crystal; functional; mean spin polarisation of a current that phonons alone scatter [%]; largest spin polarisation along any direction of a current that phonons alone scatter [%]; size of the mean spin polarisation of a current that phonons alone scatter [%]; phonon-limited resistivity at 300 K along the best direction [μΩ cm]
D019 Fe3Ge; GGA-PBEsol; 55; 65; 55; 10.98